Computed values

According to r²SCAN, La$_3$Pd$_7$P$_4$ (C2/m) has a bulk resistivity times mean free path along the axis where the product is largest of 49.6 ×10⁻¹⁶ Ω m².
According to r2SCAN+rVV10, Cs$_2$Pd$_2$Au (R$\bar{3}$m) has a bulk resistivity times mean free path along the axis where the product is largest of 106 ×10⁻¹⁶ Ω m² and a transport spin polarization of 2 %.
At the r²SCAN level, CaScInGa (P4mm) shows a bulk resistivity times mean free path along the axis where the product is largest of 17.3 ×10⁻¹⁶ Ω m².
According to r2SCAN+rVV10, Y3Bi2S (P-3m1) has a bulk resistivity times mean free path along the axis where the product is largest of 54.7 ×10⁻¹⁶ Ω m².
At the r²SCAN level, ScAgZn14 (Amm2) shows a bulk resistivity times mean free path along the axis where the product is largest of 14.7 ×10⁻¹⁶ Ω m².
According to r²SCAN, Hf$_2$TiNiRh$_2$Al$_3$ (Amm2) has a bulk resistivity times mean free path along the axis where the product is largest of 84.8 ×10⁻¹⁶ Ω m².
At the r²SCAN level, Fe$_4$Al$_{11}$ (P$\bar{1}$) shows a bulk resistivity times mean free path along the axis where the product is largest of 52.6 ×10⁻¹⁶ Ω m² and a transport spin polarization of 100 %.
At the r²SCAN level, Sr3Pd4In2 (C2/m) shows a bulk resistivity times mean free path along the axis where the product is largest of 37.9 ×10⁻¹⁶ Ω m².
At the r2SCAN+rVV10 level, Ba2Au3ZnSb4 (P-4m2) shows a bulk resistivity times mean free path along the axis where the product is largest of 91.4 ×10⁻¹⁶ Ω m².
According to r²SCAN, YRhIr$_2$B (P4/mmm) has a bulk resistivity times mean free path along the axis where the product is largest of 13.5 ×10⁻¹⁶ Ω m².
According to r²SCAN, MgAg$_8$Ga$_4$ (C2/m) has a bulk resistivity times mean free path along the axis where the product is largest of 14.1 ×10⁻¹⁶ Ω m².
According to r²SCAN, CaPt$_2$Zn$_2$ (I4/mmm) has a bulk resistivity times mean free path along the axis where the product is largest of 43.7 ×10⁻¹⁶ Ω m².
According to r²SCAN, MoNiAs (Pnma) has a bulk resistivity times mean free path along the axis where the product is largest of 23.0 ×10⁻¹⁶ Ω m² and a transport spin polarization of -9 %.
At the r²SCAN level, Cs$_8$Au$_5$I (I$\bar{4}$) shows a bulk resistivity times mean free path along the axis where the product is largest of 90.5 ×10⁻¹⁶ Ω m².
At the r²SCAN level, AcIrSbO (P4/nmm) shows a bulk resistivity times mean free path along the axis where the product is largest of 293 ×10⁻¹⁶ Ω m².
According to r²SCAN, La$_3$ScMg (C2/m) has a bulk resistivity times mean free path along the axis where the product is largest of 36.9 ×10⁻¹⁶ Ω m² and a transport spin polarization of -2 %.